Computed values

Crystal & Symmetry & Method & Al 3p electron count per atom (filled states) & Normalized first moment of the occupied Al 3p projected density of states about E$_{F}$ [eV] \\
\hline
ZnGaAl3 & P21/m & r2SCAN & 2.2 & -4.59 \\